r2SCAN+rVV10 gives stibnite antimony sulfide a Bader volume averaged over Sb sites of 21.9 Å3 and a Bader volume averaged over S sites of 26.6 Å3.

r2SCAN predicts that Mn2 Ta1 Ti1 (space group P4/mmm) has a Bader volume averaged over Ti sites of 9.9 Å3, a Bader volume averaged over Ta sites of 14.7 Å3 and a Bader volume averaged over Mn sites of 15.0 Å3.

r2SCAN gives Mn1 Ni1 Rh1 Sn1 (space group I$\bar{4}$m2) a Bader volume averaged over Mn sites of 11.1 Å3, a Bader volume averaged over Ni sites of 13.1 Å3, a Bader volume averaged over Rh sites of 17.9 Å3 and a Bader volume averaged over Sn sites of 16.3 Å3.

r2SCAN gives Bi3 Sc5 (space group P6$_3$/mcm) a Bader volume averaged over Sc sites of 15.1 Å3 and a Bader volume averaged over Bi sites of 39.8 Å3.

r2SCAN predicts that In12 La4 Mg1 (space group Im$\bar{3}$m) has a Bader volume averaged over La sites of 24.9 Å3, a Bader volume averaged over Mg sites of 7.7 Å3 and a Bader volume averaged over In sites of 29.2 Å3.

r2SCAN gives Ba1 La2 N6 Ta2 (space group I4/mmm) a Bader volume averaged over Ba sites of 23.7 Å3, a Bader volume averaged over La sites of 19.5 Å3, a Bader volume averaged over Ta sites of 11.8 Å3 and a Bader volume averaged over N sites of 15.2 Å3.

r2SCAN predicts that Ba2SmCu3O7 (space group Pmmm) has a Bader volume averaged over Ba sites of 21.9 Å3, a Bader volume averaged over Sm sites of 14.3 Å3, a Bader volume averaged over Cu sites of 10.5 Å3 and a Bader volume averaged over O sites of 12.2 Å3.

r2SCAN predicts that Au1 Rh3 Sn4 Sr2 (space group P$\bar{4}$m2) has a Bader volume averaged over Sr sites of 19.2 Å3, a Bader volume averaged over Rh sites of 24.4 Å3, a Bader volume averaged over Au sites of 25.7 Å3 and a Bader volume averaged over Sn sites of 23.0 Å3.

r2SCAN+rVV10 predicts that CH$_3$O$_3$ (space group P2$_1$/c) has a Bader volume averaged over C sites of 4.5 Å3, a Bader volume averaged over H sites of 1.5 Å3 and a Bader volume averaged over O sites of 16.1 Å3.

r2SCAN+rVV10 gives C$_6$H$_{10}$Cu$_2$N$_{20}$ (space group P2$_1$/c) a Bader volume averaged over Cu sites of 9.9 Å3, a Bader volume averaged over C sites of 8.1 Å3, a Bader volume averaged over N sites of 12.9 Å3 and a Bader volume averaged over H sites of 6.0 Å3.

r2SCAN predicts that Cs2 Np1 O6 Pt1 (space group I4/mmm) has a Bader volume averaged over Cs sites of 32.5 Å3, a Bader volume averaged over Pt sites of 19.7 Å3, a Bader volume averaged over Np sites of 14.4 Å3 and a Bader volume averaged over O sites of 14.8 Å3.

r2SCAN+rVV10 gives Np1 Rb2 S6 Tm2 (space group C2/m) a Bader volume averaged over Rb sites of 28.3 Å3, a Bader volume averaged over Tm sites of 14.4 Å3, a Bader volume averaged over Np sites of 19.0 Å3 and a Bader volume averaged over S sites of 32.8 Å3.

r2SCAN predicts that Ba2Zn2(PO4)2(TeO3) (space group P21/c) has a Bader volume averaged over Ba sites of 24.4 Å3, a Bader volume averaged over Zn sites of 10.6 Å3, a Bader volume averaged over P sites of 2.8 Å3, a Bader volume averaged over Te sites of 18.5 Å3 and a Bader volume averaged over O sites of 15.8 Å3.

r2SCAN+rVV10 predicts that Mo1 Nb3 S7 Se1 (space group R3m) has a Bader volume averaged over Nb sites of 12.5 Å3, a Bader volume averaged over Mo sites of 13.5 Å3, a Bader volume averaged over Se sites of 23.7 Å3 and a Bader volume averaged over S sites of 22.8 Å3.

r2SCAN predicts that Ti3V2Ga6 (space group Pmmn) has a Bader volume averaged over Ti sites of 11.4 Å3, a Bader volume averaged over V sites of 12.4 Å3 and a Bader volume averaged over Ga sites of 18.5 Å3.

r2SCAN gives Yb7Co4InGe12 (space group P4/m) a Bader volume averaged over Yb sites of 15.7 Å3, a Bader volume averaged over Co sites of 14.1 Å3, a Bader volume averaged over In sites of 26.9 Å3 and a Bader volume averaged over Ge sites of 20.8 Å3.

r2SCAN+rVV10 predicts that C$_{20}$H$_{16}$F$_8$I$_4$O$_4$ (space group P$\bar{1}$) has a Bader volume averaged over C sites of 8.1 Å3, a Bader volume averaged over H sites of 6.7 Å3, a Bader volume averaged over O sites of 12.7 Å3, a Bader volume averaged over I sites of 43.4 Å3 and a Bader volume averaged over F sites of 16.0 Å3.

r2SCAN gives La1 Ni10 Zr1 (space group Pmmm) a Bader volume averaged over La sites of 19.1 Å3, a Bader volume averaged over Zr sites of 13.6 Å3 and a Bader volume averaged over Ni sites of 12.6 Å3.

r2SCAN predicts that GdPd2O4 (space group I41/a) has a Bader volume averaged over Gd sites of 13.7 Å3, a Bader volume averaged over Pd sites of 13.5 Å3 and a Bader volume averaged over O sites of 10.9 Å3.

r2SCAN predicts that Sc6RuGe2 (space group P-62m) has a Bader volume averaged over Sc sites of 12.9 Å3, a Bader volume averaged over Ru sites of 39.5 Å3 and a Bader volume averaged over Ge sites of 33.6 Å3.

r2SCAN+rVV10 predicts that Ba1 S5 Sn2 (space group Pccn) has a Bader volume averaged over Ba sites of 26.3 Å3, a Bader volume averaged over Sn sites of 16.4 Å3 and a Bader volume averaged over S sites of 28.7 Å3.

r2SCAN gives Mo1 Nb5 Ta2 (space group I4/mmm) a Bader volume averaged over Ta sites of 18.8 Å3, a Bader volume averaged over Nb sites of 16.8 Å3 and a Bader volume averaged over Mo sites of 19.4 Å3.

r2SCAN+rVV10 predicts that Ag2 Ba1 S4 Zr1 (space group I222) has a Bader volume averaged over Ag sites of 21.0 Å3, a Bader volume averaged over Ba sites of 26.9 Å3, a Bader volume averaged over Zr sites of 14.3 Å3 and a Bader volume averaged over S sites of 28.7 Å3.

r2SCAN predicts that Cu1 Mn1 Ni14 (space group P4/mmm) has a Bader volume averaged over Mn sites of 9.9 Å3, a Bader volume averaged over Ni sites of 10.8 Å3 and a Bader volume averaged over Cu sites of 10.5 Å3.

r2SCAN gives Ag2 Ga2 Sn1 (space group P4/mbm) a Bader volume averaged over Ag sites of 19.2 Å3, a Bader volume averaged over Ga sites of 17.3 Å3 and a Bader volume averaged over Sn sites of 24.8 Å3.

r2SCAN+U+rVV10 gives Cu3 F2 O6 Se2 (space group C2/m) a Bader volume averaged over Cu sites of 10.5 Å3, a Bader volume averaged over Se sites of 14.4 Å3, a Bader volume averaged over O sites of 13.0 Å3 and a Bader volume averaged over F sites of 15.6 Å3.

r2SCAN predicts that RhIr2Ga4 (space group I4/mmm) has a Bader volume averaged over Rh sites of 17.8 Å3, a Bader volume averaged over Ir sites of 19.8 Å3 and a Bader volume averaged over Ga sites of 12.2 Å3.

r2SCAN predicts that Mn2 Te3 (space group P2$_1$/m) has a Bader volume averaged over Mn sites of 13.1 Å3 and a Bader volume averaged over Te sites of 35.8 Å3.

r2SCAN predicts that Sc3Mn2PdGe3 (space group Amm2) has a Bader volume averaged over Sc sites of 11.4 Å3, a Bader volume averaged over Mn sites of 14.9 Å3, a Bader volume averaged over Pd sites of 20.9 Å3 and a Bader volume averaged over Ge sites of 23.5 Å3.

r2SCAN+U predicts that CsTiP2O7 (space group P21/c) has a Bader volume averaged over Cs sites of 34.4 Å3, a Bader volume averaged over Ti sites of 8.3 Å3, a Bader volume averaged over P sites of 2.8 Å3 and a Bader volume averaged over O sites of 15.9 Å3.

r2SCAN+rVV10 gives Cl5 K1 Li1 Sc1 (space group C2/c) a Bader volume averaged over K sites of 22.0 Å3, a Bader volume averaged over Li sites of 3.6 Å3, a Bader volume averaged over Sc sites of 9.6 Å3 and a Bader volume averaged over Cl sites of 34.0 Å3.

r2SCAN predicts that Cu4 Hf3 (space group I4/mmm) has a Bader volume averaged over Hf sites of 16.0 Å3 and a Bader volume averaged over Cu sites of 15.5 Å3.